{"formula": "ordered Rb0.5K0.5InSbH", "sg": "Pm", "xc": "PET-OMat-S (machine-learned potential)", "formation energy referenced to the R3m phases of KInSbH and RbInSbH [meV/atom]": 0.324}